Calculated properties

We ran r²SCAN+rVV10 on K4La3NpTe8 in R-3m and found that its other spins edge below the valence band top is 0.63 eV and its other spins edge above the conduction band bottom is 0.13 eV.
When Rb2GaNpBr6 in P2_1/c is calculated with r²SCAN+U, the other spins edge below the valence band top is 0.67 eV and the other spins edge above the conduction band bottom is 0.68 eV.
We ran r²SCAN+U on TbMnO3 in Pnma and found that its other spins edge below the valence band top is 1.71 eV and its other spins edge above the conduction band bottom is 1.91 eV.
When Am2Ti2O7 in Cmc2_1 is calculated with DFT-r2SCAN, the other spins edge below the valence band top is 2.25 eV and the other spins edge above the conduction band bottom is 0.66 eV.
We ran r²SCAN+U on Ag2PuCl6 in P42/mnm and found that its other spins edge below the valence band top is 0.06 eV and its other spins edge above the conduction band bottom is 1.22 eV.
When C5H10CuO6 in P2_1 is calculated with r²SCAN+rVV10, the other spins edge below the valence band top is 0.22 eV and the other spins edge above the conduction band bottom is 2.38 eV.
We ran DFT-r2SCAN on YSe3O9 in Cc and found that its other spins edge below the valence band top is 0.21 eV and its other spins edge above the conduction band bottom is 3.19 eV.